Computed values

Within r²SCAN, Al2SnO4F2 (Pnma, no. 62) (T = 600 K) is found to have a lattice thermal conductivity of 4.2 W/(m·K), a lattice contribution to thermal conductivity in the isotopically pure limit of 4.2 W/(m·K), a lattice contribution to the thermal conductivity with 100 nm grains of 3.4 W/(m·K), a lattice thermal diffusivity αL of 1.3 mm²/s, a constant-volume heat capacity of 3.35 MJ/(m³ K) and a Cv-weighted anharmonic phonon linewidth as % of frequency of 2.7.